Compound, Symmetry, Functional, Result
BiCa₄Au₄Sb₃, No. 215, HSE, conventional cell volume (12 atoms) 315.0 Å³
TiSrO₃, No. 11, r2SCAN+D3(BJ)-ATM, unit cell volume 161.6 Å³; number of formula units Z 2
ordered Hf₀.₅Ti₀.₅S₂, No. 31, PET-OMat-S (machine-learned potential), unit cell volume (12 atoms) 271.4 Å³; volume per atom 22.62 Å³
Co2B, I4/mcm, BLYP, unit cell volume 109.6 Å³; number of atoms in the cell 12; volume per atom 9.133 Å³
m-ZrO₂, -, GGA-PBE, unit cell volume 144.2 Å³; number of atoms in the cell 12
C₁₆H₁₅N₅O, No. 2, r2SCAN+rVV10, cell volume V 672.7 Å³; number of formula units Z 2
TlRbGe₂Cl₆, No. 146, GGA-PBEsol, "volume of the unit cell (hexagonal axes, Z = 3) 867.2 Å³"
4H-Si, P63/mmc, GFN1-xTB (tight binding), volume of the conventional unit cell 176.0 Å³; number of atoms in the cell 8
ordered Zr₀.₅Ti₀.₅O₂, No. 18, SevenNet-l3i5 (machine-learned potential), volume of the unit cell 141.1 Å³; number of atoms in the cell 12
Hg₇Te₆I₂, No. 44, r²SCAN, cell volume 1106 Å³; number of formula units Z 2
Zn₃Pd₁₂V, No. 123, r²SCAN, volume of the conventional unit cell 232.2 Å³; number of formula units Z 1; volume per atom 14.51 Å³
Cu₅Ag, No. 123, WC, unit cell volume 73.31 Å³; number of formula units Z 1
GaInP₂, No. 166, MACE-MPA-0 (machine-learned potential), volume of the unit cell (hexagonal axes) 225.9 Å³; number of formula units Z 3; volume per atom 18.83 Å³
GaZrS, P4/nmm, r²SCAN, volume of the unit cell 107.5 Å³; number of atoms in the cell 6
PbCaO₂, No. 51, revPBE+D3(BJ), cell volume V 129.2 Å³; number of formula units Z 2
HfZn2Ge, P4/mmm, PET-MAD-S 1.6 (machine-learned potential), unit cell volume 64.11 Å³; number of atoms in the cell 4